Computed values

full-Heusler Co2FeSi by PBE (remark: without LO-TO splitting) → highest zone-center phonon frequency 320 cm⁻¹
In2AlP3 [P3m1, #156] by PBEsol (remark: without LO-TO splitting) → highest zone-center phonon frequency 425 cm⁻¹